DFT results

1. monoclinic Rb$_{3}$CeSc$_{2}$Te$_{6}$ (space group C2/m, monoclinic): r²SCAN+rVV10 electron band mass 0.98 m0
2. tetragonal Cs$_{4}$Ge$_{3}$Br$_{10}$ (space group I4/mmm, tetragonal): r²SCAN+rVV10 electron band mass 0.23 m0
3. orthorhombic Fr$_{2}$HfS$_{3}$ (space group Cmcm, orthorhombic): r²SCAN+rVV10 electron band mass 0.80 m0
4. trigonal FrCsAg$_{2}$Te$_{2}$ (space group P$\bar{3}$m1, trigonal): DFT-PBEsol electron band mass 0.06 m0
5. triclinic Ba$_{2}$SmMoO$_{6}$ (space group P$\bar{1}$, triclinic): r²SCAN+U electron band mass 1.00 m0
6. tetragonal K$_{3}$FeO$_{2}$ (space group P4$_{1}$2$_{1}$2, tetragonal): DFT-r2SCAN electron band mass 1.70 m0
7. Ca4BiTe2Br (space group Cccm): DFT-PBEsol (remark: doubtful: the gap is so narrow that the bands may be inverted) electron band mass 0.25 m0
8. C24H30Cd2N2O10 (space group P-1): r²SCAN+rVV10 electron band mass 4.40 m0
9. BSi2P (space group I-42d): TASK electron band mass 0.28 m0
10. orthorhombic NaMnVO$_{4}$ (space group Cmcm, orthorhombic): r²SCAN+U electron band mass 8.70 m0
11. Sr3WS6 (space group C2/m): DFT-PBEsol (remark: doubtful: the gap is so narrow that the bands may be inverted) electron band mass 0.35 m0
12. trigonal KYZnCl$_{6}$ (space group P312, trigonal): BEEF-vdW electron band mass 0.77 m0
13. LiAgF4 (space group C2/c): DFT-r2SCAN electron band mass 4.30 m0
14. rhombohedral NaLiCa$_{2}$Cl$_{6}$ (space group R3, rhombohedral), superlattice with 2/2 periodicity: DFT-PBEsol electron band mass 0.43 m0
15. orthorhombic KMnF$_{3}$ (space group Imma, orthorhombic): r²SCAN+U electron band mass 0.53 m0
16. LiIn2NbO6 (space group R3): mTASK electron band mass 1.66 m0
17. trigonal Cd$_{2}$HgZn$_{3}$S$_{6}$ (space group P3m1, trigonal): DFT-PBEsol electron band mass 0.12 m0
18. triclinic PdTeBr$_{2}$ (space group P$\bar{1}$, triclinic): r²SCAN+rVV10 electron band mass 0.61 m0
19. MgZn3S2Te2 (space group Amm2): mBJ electron band mass 0.26 m0
20. CsClF6 (space group R-3m): DFT-r2SCAN electron band mass 3.30 m0
21. Bi2Pd2O7 (space group Fd-3m): DFT-r2SCAN electron band mass 4.40 m0
22. rhombohedral EuHgBr$_{2}$ (space group R$\bar{3}$m, rhombohedral): r²SCAN+rVV10 electron band mass 0.90 m0
23. NaTlUCl6 (space group P-31c): r²SCAN+U electron band mass 32.00 m0
24. orthorhombic RbY$_{2}$CuS$_{4}$ (space group Cmcm, orthorhombic): DFT-r2SCAN electron band mass 0.68 m0